First-principles data

Formula & Symmetry & Theory & Remark & Pugh's ratio B/G & Longitudinal sound velocity [km s⁻¹] & Transverse speed of sound [km s⁻¹] & Mean sound velocity v$_{m}$ [km s⁻¹] & Debye temperature [K] & Lower limit of lattice thermal conductivity [W/m-K] \\
\hline
MnTe$_{2}$ & Pnnm & r²SCAN & metallic, and in good metals electrons carry most of the heat & 1.74 & 3.38 & 1.93 & 2.14 & 209 & 0.43 \\
AgMg$_{4}$Y$_{3}$ & P4/mmm & r²SCAN & metallic, and in good metals electrons carry most of the heat & 2.02 & 4.48 & 2.45 & 2.73 & 277 & 0.61 \\
C$_{12}$H$_{10}$O$_{2}$PbS$_{2}$ & P2$_{1}$/c & r2SCAN+rVV10 & - & 2.41 & 3.98 & 2.06 & 2.30 & 312 & 0.93 \\
BiMnB$_{2}$O$_{6}$ & P$\bar{1}$ & r2SCAN+U & - & 2.39 & 6.28 & 3.25 & 3.64 & 489 & 1.4 \\